Simulation summary

[r2SCAN+rVV10 shifted to the HSE06 gap] β-selenium(IV) oxide (Pmc2_1): long-wavelength limit of the optical refractive index n_∞ = 2.01, electronic part of the relative permittivity (ε_el) = 4.04, 589 nm refractive index = 2.06, optical birefringence (λ → ∞) = 0.176, birefringence Δn at 589 nm = 0.196, Abbe no. = 30; vs observed: SeO2 (P42/mbc): refractive index 1.76 (at 589 nm), size of the birefringence 0.03 (at 589 nm)
[HSE06+D3(BJ)] ZrMo3S7Cl (P1), dopant pair: middle: electronic density of states near the Fermi level (within about 0.4 eV) = 0.067 states/eV per atom